Computed values

| crystal | space group | case | functional | result |
|---|---|---|---|---|
| alpha-Li3BN2 | - | - | r2SCAN meta-GGA | elastic shear modulus 52 GPa; E-modulus 126 GPa |
| ScTi3S6 | C2/m | - | r2SCAN meta-GGA | crystallographic density D_x 3.36 g/cm^3; energy relative to competing phases 12 meV atom⁻¹; cohesive energy 5.35 eV/atom; density of states at the Fermi level 0.23 per eV per atom |
| NiIr | P4/mmm | - | r2SCAN meta-GGA | bulk modulus K 303 GPa |
| Lu2BiO3F3 | Imm2 | - | HSE06 hybrid DFT | computed E_g^dir 5.06 eV; crystallographic density D_x 9.07 g/cm^3; energy relative to competing phases 37 meV atom⁻¹ |
| Tl2Zn3S4 | P-4m2 | - | r2SCAN meta-GGA | volume 22.7 A^3/atom |
| KLaTe2 | R-3m | - | DFT (PBEsol) | lowest zone-centre optic mode frequency (negative when imaginary) 87.80 cm^-1; lattice thermal conductivity (κ_xx + κ_yy + κ_zz)/3 at 300 K 2.256 W/mK; κ_lat ⊥ c at 300 K 2.708 W/mK; κ_L along the c axis at 300 K 1.354 W/mK; average κ_L at 300 K (isotopically pure) 2.289 W/mK |
| PtAl | R-3m | - | r2SCAN meta-GGA | resistivity–mean free path product in the basal plane 13.68 10⁻¹⁶ Ω m²; ρλ along the c-axis 7.354 10⁻¹⁶ Ω m² |
| NaPb4S5 | I4/m | - | r2SCAN with the coupling to phonons | linear specific heat coefficient at the r2SCAN level 12.30 mJ/(mol K²) |
| ZrIBr | R3m | - | r2SCAN+D4 | net spin moment 0.00 μB/atom |
| 2H-SnS2 | P-3m1 | - | PBE+D3(BJ) | hole conductivity effective mass (directional harmonic mean) 0.666 mₑ; G_Hill 23.23 GPa; E_Hill 57.27 GPa; stiffness matrix element C11 126.4 GPa; stiffness matrix element C12 32.86 GPa |
| InGaAlSb3 | Imm2 | - | PET-OMAD-S (machine-learned potential) | bulk modulus K 46 GPa |
| NiH | Fm-3m | compare: elements | RPBE | bandgap computed using the RPBE functional 0.00 eV |
| Fe3VO6 | C2/m | - | r2SCAN+U | spontaneous magnetization 0.00 T; FM stabilisation energy against the most favourable competing order -206.6 meV per magnetic atom |
| SrSn3 | I4mm | - | r2SCAN meta-GGA | computed E_g 0.00 eV |
| Ca2MnGe2 | P4/mbm | - | DFT (PBE) | net spin moment 0.00 μB/atom |
| Rb2HgSnTe4 | I-42m | - | HSE06 hybrid DFT | computed E_g^dir 1.58 eV; computed band gap including spin-orbit coupling 0.99 eV |